Calculated properties

Compound & Space group & Case & Method & Remark & (PF/τ)_max (300 K) [×10¹⁰ W/(m K² s)] & (PF/τ)_max (600 K) [×10¹⁰ W/(m K² s)] & (PF/τ)_max (900 K) [×10¹⁰ W/(m K² s)] \\
\hline
rhombohedral ordered CdTe0.25Se0.75 & R3m & hole-type charge carriers & r2SCAN with spin–orbit coupling & The undoped crystal's own electrons and holes change the coefficient by 10 μV/K or more up to 10¹⁹ per cm³ at 600 K and up to 10¹⁹ at 900 K, and the second set's often at heavier doping and lower temperature too. Those values, of which some even have their sign reversed, hang on the gap, and on giving electrons and holes the same relaxation time. r2SCAN usually makes a gap too narrow. HSE06 gives these bands a gap of 0.63 eV & 3.3 & 5.6 & 8.8 \\